Computed values

Crystal & Space group & Theory & Average nearest-neighbor distance around Sc (CN = 6) [Å] \\
\hline
YSc$_{2}$InN$_{4}$ & P2/m & HSE06 & 2.272 \\